Task: estimate the r2SCAN+U shifted to the HSE06 gap result for Rb2CoF6 (space group Fm-3m).
Answer: onset of direct absorption at 10 per μm 5.02 eV, direct absorption at 589 nm 0.00 per μm and efficiency of an ideal solar cell 0.5 μm thick by direct absorption 0.0 %

Q: What does r2SCAN+rVV10 shifted to the HSE06 gap give for cubic Br6Cs2Np (space group Fm-3m)?
A: The onset of direct absorption at 10 per μm is 4.39 eV, the direct absorption at 589 nm is 0.00 per μm and the efficiency of an ideal solar cell 0.5 μm thick by direct absorption is 0.5 %.

Task: estimate the r2SCAN+U+rVV10 shifted to the HSE06 gap result for monoclinic Cl8Fe2Ti (space group C2/m).
Answer: onset of direct absorption at 10 per μm 1.82 eV and efficiency of an ideal solar cell 0.5 μm thick by direct absorption 19.9 %

Task: estimate the r2SCAN shifted to the HSE06 gap result for SrAg2InF8 (space group P-1).
Answer: onset of direct absorption at 10 per μm 0.51 eV, direct absorption at 589 nm 1.0 per μm and efficiency of an ideal solar cell 0.5 μm thick by direct absorption 7.3 %